Calculated properties

| crystal | symmetry | case | theory | remark | result |
|---|---|---|---|---|---|
| YBiTe3 | No. 160 | - | r2SCAN+D4 | - | volume per atom 35 Å3/atom |
| BaRhPdSn2 | No. 119 | - | DFT-r2SCAN | - | volume per atom 25 Å3/atom |
| Zr6N | No. 162 | - | DFT-PBEsol | - | lowest zone-center optical phonon frequency (negative if imaginary) 96.35 1/cm; ab-plane electron-phonon resistivity at room temperature 101.3 μΩ·cm; phonon-limited resistivity along the c axis at room temperature 85.84 μΩ·cm; dimensionless electron–phonon coupling λ_el-ph 0.881; electronic mean free path ℓ at room temperature 2.758 nm |
| SrGa2P2 | R-3m | at 300 K | DFT-r2SCAN | - | grain-interior phonon thermal conductivity parallel to a at 100 nm grain size 7.4 W/m·K; lattice thermal conductivity κ_L of an individual 100 nm crystallite along the b axis 7.4 W/m·K; grain-interior phonon thermal conductivity parallel to c at 100 nm grain size 5.7 W/m·K |
| In2GaF8 | C2/m | - | DFT-r2SCAN | - | ħω_p (intraband, unscreened) 2.64 eV; lowest principal unscreened plasma frequency 2.05 eV; energy of the lowest plasmon mode 2.18 eV; interband absorption edge 7.03 eV; transparency window width above the plasmon energy 4.86 eV; plasmonic quality factor −ε_1/ε_2 at 633 nm 0.00 |
| Sc2Ru5GaB2 | No. 127 | - | DFT-r2SCAN | - | Ga 4p PDOS per atom integrated over occupied states 2.3; normalized first moment of the occupied Ga 4p projected density of states about E_F -3.16 eV; B 2p PDOS per atom integrated over occupied states 2.4; normalized first moment of the occupied B 2p projected density of states about E_F -3.89 eV |
| Tl(0001) on a corundum-type In2O3(0001) substrate | - | - | r2SCAN+rVV10 | this method failed a lab check: a work of adhesion's change between two substrates | ideal work of separation 0.95 J m⁻²; metal–substrate work of adhesion W_a (not exceeding 2σ_metal) 0.94 J m⁻² |
| MgCdHgS3 | C222 | - | DFT-HSE06 | - | calculated density 4.860 g cm⁻³; average nearest-neighbour interatomic distance 2.488 Å; lattice parameter a 5.841 Å; unit-cell parameter b 17.41 Å; c 5.826 Å |
| CaLa2YCo | P4/mmm | - | DFT-r2SCAN | - | imaginary dielectric function ε_2 (interband only) at 0.5 eV 61; imaginary dielectric function ε_2 (interband only) at 0.75 eV 48; imaginary dielectric function ε_2 (interband only) at 1 eV 35; imaginary dielectric function ε_2 (interband only) at 1.25 eV 27; imaginary dielectric function ε_2 (interband only) at 1.5 eV 18; imaginary dielectric function ε_2 (interband only) at 2 eV 15 |
| MgSnPAs (010) surface | No. 9 | 12.7 Å film | DFT-HSE06 | - | surface energy σ 0.7 J m⁻² |
| V3Si/ZnTe(001) | - | - | r2SCAN with HSE06 band edges | this method failed a lab check: a barrier's change between two contacts on one III–V crystal; this method failed a lab check: a barrier's change between two nitrides or other such compounds on Si or Ge | n-type barrier height 1.55 eV; p-type barrier height 0.409 eV |
| Pnma Sb2Se3(100) on F-43m BAs(110) | - | - | r2SCAN+rVV10 with HSE06 band edges | - | valence-band offset (film minus the substrate) -0.607 eV; conduction-band offset (film minus the substrate) -1.02 eV |
| La2CuAu2 | No. 12 | - | DFT-r2SCAN | - | shear modulus 13.3 GPa; Young's modulus E 37.4 GPa; Poisson's ratio 0.40; calculated density 9.88 g cm⁻³; bulk modulus 60.6 GPa; universal elastic anisotropy index 1.1 |
| CaPt2AuB | No. 25 | - | DFT-r2SCAN | - | K_0 147 GPa |
| Y4AuBiSe2 | P2/m | - | r2SCAN+rVV10 | - | zz component of the Bi electric-field-gradient tensor in its principal axis system 10.3 ×10²¹ V/m²; magnitude of e²qQ/h at the Bi site 105 MHz; highest zero-field quadrupole resonance frequency of the Bi nuclei 17.3 MHz |
| GaAl2N2P | Cm | - | DFT-r2SCAN | without LO-TO splitting | ω_max(Γ) 688 1/cm |
| Ti6FeRu5 | No. 71 | - | DFT-r2SCAN | - | mean Bader atomic volume of titanium 9.2 Å^3; mean Bader atomic volume of iron 15.8 Å^3; mean Bader atomic volume of ruthenium 19.8 Å^3 |
| Pb3S2Se | No. 123 | - | WC | - | calculated E_gap 0.2 eV |
| TlCo(SO4)2 | C2/m | - | r2SCAN+U | - | electron effective mass along [100] 3.2 m₀; electron mass parallel to the b-axis 6.4 m₀ |
| C14H12BNO8 | No. 2 | - | r2SCAN+rVV10 | - | mean Bader atomic volume of carbon 9.2 Å^3; mean Bader atomic volume of hydrogen 4.0 Å^3; mean Bader atomic volume of boron 1.9 Å^3; mean Bader atomic volume of oxygen 17.3 Å^3; mean Bader atomic volume of nitrogen 14.0 Å^3 |
| BaScZn2 | P4/mmm | - | DFT-r2SCAN | - | density of states at the Fermi level 0.60 per eV per atom |
| UReO6 | P4/mmm | - | PBEsol+U | - | electronic DOS in a window of about ±0.4 eV centered on the Fermi energy 0.443 states/eV per atom |
| AuSn2 | No. 166 | - | DFT-r2SCAN | - | imaginary dielectric function ε_2 (interband only) at 0.5 eV 76; imaginary dielectric function ε_2 (interband only) at 0.75 eV 36; imaginary dielectric function ε_2 (interband only) at 1 eV 32; imaginary dielectric function ε_2 (interband only) at 1.25 eV 39; imaginary dielectric function ε_2 (interband only) at 1.5 eV 41; imaginary dielectric function ε_2 (interband only) at 2 eV 19 |
| Sr2ZnP2 | Ibam | at 600 K | r2SCAN+rVV10 | - | κ_L,a 1.5 W/m·K; lattice thermal conductivity κ_l in the b direction 1.3 W/m·K; lattice thermal conductivity along the c axis 1.6 W/m·K |
| marcasite-type osmium ditelluride (010) surface | - | 12.8 Å film | DFT (LDA) | doubtful: it includes the strain energy of another functional's geometry | surface energy σ 1.4 J m⁻² |
| ZrCuGaAl | Pmmm | - | HSE12s | - | electronic DOS in a window of about ±0.2 eV centered on the Fermi energy 0.267 states/eV per atom; mean Fermi velocity ⟨v_F⟩ 7.434 10⁵ m/s |
| KNaNdNbO5 | No. 129 | at 300 K | DFT-r2SCAN | - | third-order anharmonic force in classically sampled thermal configurations as a percent of the harmonic force 16; four-phonon share of heat-carrying phonon scattering in per cent 13; tunnelling contribution as a percentage of thermal conductivity 13 |
| Ce5ZrN6 | No. 12 | - | DFT-r2SCAN | - | magnetization M 0.3 μ_B/atom |
| Ti5Ir6Al | Immm | - | DFT-r2SCAN | - | calculated density 13.4 g cm⁻³ |
| Ca2Au3Al4Ge | P-4m2 | - | DFT-r2SCAN | - | CIELAB lightness L* 80; CIELAB a* (+ red, − green) 4; CIELAB yellow-blue coordinate b* 3; C* 5 |
| Ga0.25Al0.75N/AlN heterojunction, coherently strained to (0001)-oriented Ga0.25Al0.75N | - | - | HSE06+SOC | this method failed a lab check: barrier for holes | valence-band offset (first layer minus the second layer) 0.118 eV |
| Mg16ZnAl12 | No. 8 | - | DFT-r2SCAN | - | enthalpy of formation 0.0 eV per atom |